Calculated properties

formula; symmetry; functional; result
AuGa; Pnma; r²SCAN; cell volume (8 atoms) 141.8 Å³
half-Heusler MnPtSb; -; r²SCAN; "unit cell volume (12 atoms) 240.2 Å³; volume per atom 20.02 Å³"